Calculated properties

- sodium platinum rhodium oxide (NaPtRhO4) [Pnma]: r²SCAN volume of the unit cell (Z = 4) 300.4 Å³
- HfNi2Cu intermetallic [I-4m2]: r²SCAN+rVV10 cell volume (8 atoms) 102.8 Å³
- ordered Sn0.125Si0.875 [P3m1]: DFT-LDA unit cell volume (8 atoms) 170.7 Å³
- L10 MnGa [P4/mmm]: CHGNet 0.3.0 (machine-learned potential) cell volume 27.15 Å³, number of formula units Z 1, volume per atom 13.57 Å³
- YZrGa3 intermetallic [Cmcm]: r²SCAN cell volume V (20 atoms) 401.4 Å³, volume per atom 20.07 Å³
- OsSb2 [Pnnm]: GGA-PBE conventional cell volume (Z = 2) 132.1 Å³
- ZrNb2W intermetallic [Fm-3m]: r²SCAN unit-cell volume 291.2 Å³, number of formula units Z 4
- Hf4C3N [R-3m]: r²SCAN cell volume V (hexagonal axes) 294.7 Å³, number of formula units Z 3, volume per atom 12.28 Å³